Calculated properties

r2SCAN+U gives Li3Ni2RuO6 [C2/m, monoclinic] a 3d orbital population per Ni atom (occupied states) of 8.2, a Ni 3d-band center vs. VBM (occupied states) of -2.76 eV, a 4d orbital population per Ru atom (occupied states) of 5.6, a Ru 4d-band center vs. VBM (occupied states) of -4.29 eV, a 2p orbital population per O atom (occupied states) of 5.1 and an O 2p-band center vs. VBM (occupied states) of -3.18 eV.

r2SCAN+U+rVV10 gives C4H6MnO5 [Pna2_1, orthorhombic] a 3d orbital population per Mn atom (occupied states) of 5.2, a Mn 3d-band center vs. VBM (occupied states) of -2.12 eV, a 1s orbital population per H atom (occupied states) of 0.5, a H 1s-band center vs. VBM (occupied states) of -5.75 eV, a 2p orbital population per C atom (occupied states) of 2.3 and a C 2p-band center vs. VBM (occupied states) of -5.83 eV.